{"formula": "potassium lutetium double molybdate", "sg": "P-3m1, trigonal", "xc": "r2SCAN meta-GGA", "heat of formation [eV atom⁻¹]": -2.6}